Computed values

According to DFT-r2SCAN, BaNi2Ir [R3m] has a principal component of the electric field gradient at the barium site of -17.9 ×10²¹ V/m², an asymmetry parameter η of the Ba EFG tensor of 0.00, a magnitude of the Ba quadrupole coupling constant of 102 MHz and a frequency of the uppermost Ba NQR line of 51.2 MHz.
According to r²SCAN+rVV10, OsBr2Cl8 [C2/m] has a principal component of the electric field gradient at the bromine site of 105 ×10²¹ V/m², an asymmetry parameter η of the Br EFG tensor of 0.41, a magnitude of the Br quadrupole coupling constant of 783 MHz and a frequency of the uppermost Br NQR line of 402 MHz.
At the r²SCAN+rVV10 level, Tl2CaO2 [R-3m] shows a principal component of the electric field gradient at the oxygen site of -0.34 ×10²¹ V/m², an asymmetry parameter η of the O EFG tensor of 0.00, a magnitude of the O quadrupole coupling constant of 0.211 MHz and a frequency of the uppermost O NQR line of 0.063 MHz.
According to r²SCAN+U, KNaMoF6 [P-31c] has a principal component of the electric field gradient at the fluorine site of 7.47 ×10²¹ V/m² and an asymmetry parameter η of the F EFG tensor of 0.47.
According to r²SCAN+rVV10, Tl2PdSe2 [Pbam] has a principal component of the electric field gradient at the thallium site of -13.1 ×10²¹ V/m², an asymmetry parameter η of the Tl EFG tensor of 0.16, a principal component of the electric field gradient at the selenium site of -17.0 ×10²¹ V/m² and an asymmetry parameter η of the Se EFG tensor of 0.04.
According to DFT-r2SCAN, ScCoRh2C [P4/mmm] has a principal component of the electric field gradient at the scandium site of -0.59 ×10²¹ V/m², an asymmetry parameter η of the Sc EFG tensor of 0.00, a magnitude of the Sc quadrupole coupling constant of 3.12 MHz, a frequency of the uppermost Sc NQR line of 0.670 MHz, a principal component of the electric field gradient at the cobalt site of 2.38 ×10²¹ V/m² and an asymmetry parameter η of the Co EFG tensor of 0.00.
According to DFT-r2SCAN, LaNi2In2 [C2/m] has a principal component of the electric field gradient at the lanthanum site of 10.5 ×10²¹ V/m², an asymmetry parameter η of the La EFG tensor of 0.33, a magnitude of the La quadrupole coupling constant of 52.3 MHz, a frequency of the uppermost La NQR line of 11.1 MHz, a principal component of the electric field gradient at the nickel site of 7.29 ×10²¹ V/m² and an asymmetry parameter η of the Ni EFG tensor of 0.46.
At the r²SCAN+rVV10 level, Cs2HfIBr5 [I4mm] shows a principal component of the electric field gradient at the cesium site of -1.69 ×10²¹ V/m², an asymmetry parameter η of the Cs EFG tensor of 0.09, a magnitude of the Cs quadrupole coupling constant of 0.141 MHz, a frequency of the uppermost Cs NQR line of 0.030 MHz, a principal component of the electric field gradient at the hafnium site of 4.49 ×10²¹ V/m² and an asymmetry parameter η of the Hf EFG tensor of 0.00.
At the DFT-r2SCAN level, MgRuSb [Pnma] shows a principal component of the electric field gradient at the magnesium site of -1.97 ×10²¹ V/m², an asymmetry parameter η of the Mg EFG tensor of 0.19, a magnitude of the Mg quadrupole coupling constant of 9.48 MHz, a frequency of the uppermost Mg NQR line of 2.82 MHz, a principal component of the electric field gradient at the ruthenium site of -3.01 ×10²¹ V/m² and an asymmetry parameter η of the Ru EFG tensor of 0.65.
According to r²SCAN+U, SrMgCr(PO4)2 [P-1] has a principal component of the electric field gradient at the strontium site of -6.59 ×10²¹ V/m², an asymmetry parameter η of the Sr EFG tensor of 0.99, a magnitude of the Sr quadrupole coupling constant of 48.6 MHz, a frequency of the uppermost Sr NQR line of 7.42 MHz, a principal component of the electric field gradient at the magnesium site of -1.75 ×10²¹ V/m² and an asymmetry parameter η of the Mg EFG tensor of 0.33.
At the DFT-r2SCAN level, Ba2Au2In [Cmmm] shows a principal component of the electric field gradient at the barium site of 5.52 ×10²¹ V/m², an asymmetry parameter η of the Ba EFG tensor of 0.48, a magnitude of the Ba quadrupole coupling constant of 31.5 MHz, a frequency of the uppermost Ba NQR line of 16.3 MHz, a principal component of the electric field gradient at the indium site of -4.54 ×10²¹ V/m² and an asymmetry parameter η of the In EFG tensor of 0.98.
According to DFT-r2SCAN, AgPbScF6 [P-31c] has a principal component of the electric field gradient at the silver site of 3.64 ×10²¹ V/m², an asymmetry parameter η of the Ag EFG tensor of 0.00, a principal component of the electric field gradient at the lead site of 2.98 ×10²¹ V/m², an asymmetry parameter η of the Pb EFG tensor of 0.00, a principal component of the electric field gradient at the scandium site of 0.55 ×10²¹ V/m² and an asymmetry parameter η of the Sc EFG tensor of 0.00.
According to r²SCAN+rVV10, Cs2CaZn2S4 [C2/m] has a principal component of the electric field gradient at the cesium site of -7.75 ×10²¹ V/m², an asymmetry parameter η of the Cs EFG tensor of 0.26, a magnitude of the Cs quadrupole coupling constant of 0.643 MHz, a frequency of the uppermost Cs NQR line of 0.137 MHz, a principal component of the electric field gradient at the calcium site of 3.65 ×10²¹ V/m² and an asymmetry parameter η of the Ca EFG tensor of 0.07.
According to DFT-r2SCAN, HfZrCS [P-3m1] has a principal component of the electric field gradient at the hafnium site of 2.12 ×10²¹ V/m², an asymmetry parameter η of the Hf EFG tensor of 0.00, a magnitude of the Hf quadrupole coupling constant of 173 MHz, a frequency of the uppermost Hf NQR line of 37.1 MHz, a principal component of the electric field gradient at the zirconium site of 1.17 ×10²¹ V/m² and an asymmetry parameter η of the Zr EFG tensor of 0.00.
At the DFT-r2SCAN level, BaGa2Si2O8 [C2/c] shows a principal component of the electric field gradient at the barium site of -7.27 ×10²¹ V/m², an asymmetry parameter η of the Ba EFG tensor of 0.72, a magnitude of the Ba quadrupole coupling constant of 41.5 MHz and a frequency of the uppermost Ba NQR line of 22.5 MHz.
According to r²SCAN+rVV10, C5H5CuIN3O2 [P2_1/c] has a principal component of the electric field gradient at the copper site of -4.88 ×10²¹ V/m², an asymmetry parameter η of the Cu EFG tensor of 0.42, a magnitude of the Cu quadrupole coupling constant of 26.0 MHz, a frequency of the uppermost Cu NQR line of 13.4 MHz, a principal component of the electric field gradient at the iodine site of 22.5 ×10²¹ V/m² and an asymmetry parameter η of the I EFG tensor of 0.97.